Task: estimate the r²SCAN result for Fe3Cr8S16 (space group C2/m).
Answer: conventional cell volume 931.0 Å³ and number of formula units Z 2

Q: What does r²SCAN give for CaAgSe2 (space group P1)?
A: The unit-cell volume (80 atoms) is 1958 Å³ and the volume per atom is 24.48 Å³.